DFT results

DFT-r2SCAN gives rock-salt YS (Fm-3m) a unit cell volume (Z = 4) of 168.5 Å³ and a volume per atom of 21.07 Å³. BEEF-vdW gives Pt2Mo5Ta (P-4m2) a unit cell volume of 129.1 Å³ and a number of formula units Z of 1. rigid-ion Morse (force field) gives NiBa3O4 (R-3c) a unit cell volume (hexagonal axes) of 909.0 Å³ and a number of formula units Z of 6. DFT-r2SCAN gives Al2PdNiTa2 (C2/m) a unit cell volume of 175.6 Å³ and a number of formula units Z of 2. r2SCAN+rVV10 predicts that Al4AgCu3Mg4 (P2/m) has a unit cell volume (Z = 1) of 192.8 Å³. DFT-r2SCAN gives Al2Ga3InSb6 (Pmm2) a unit cell volume of 361.3 Å³ and a number of atoms in the cell of 12. rVV10 predicts that SnZrS2Se2 (Pm) has a unit cell volume (Z = 1) of 153.5 Å³ and a volume per atom of 25.58 Å³. r2SCAN+rVV10 gives NbTl2NaTe4 (I-42m) a unit cell volume of 543.4 Å³ and a number of atoms in the cell of 16.